At the r²SCAN level, SrAg2Si2 (No. 129) shows a reflectance at 450 nm of 29 %, a reflectance at 550 nm of 55 %, a reflectance at 633 nm of 67 % and a reflectance at 650 nm of 69 %.